Calculated properties

Na2Mn3F8 [R-3m] by PBE => volume of the conventional unit cell (hexagonal axes, Z = 3) 581.1 Å³
NiAu8 [I4/mmm] by MACE-MPA-0 (machine-learned potential) => volume of the conventional unit cell (18 atoms) 311.4 Å³, volume per atom 17.30 Å³